Computed values

According to revTPSS, NaMn2Ge2 (I4/mmm) has a formation energy per atom of 0.0 eV/atom.